{"formula": "NiPtSi", "sg": "Pnma, no. 62", "xc": "r2SCAN", "total magnetic moment [μB per formula unit]": 0.00}